First-principles data

[r²SCAN+U] Cs2Ti5O11 (C2/m): unit cell volume = 1135 Å³, number of atoms in the cell = 72, volume per atom = 15.77 Å³
[r²SCAN] Mg3Pd4In2 (P-3m1): unit cell volume = 152.9 Å³, number of atoms in the cell = 9